When rhombohedral AlF₃ is calculated with PET-OMat-S (machine-learned potential), the volume of the unit cell (hexagonal axes, Z = 6) is 277.8 Å³.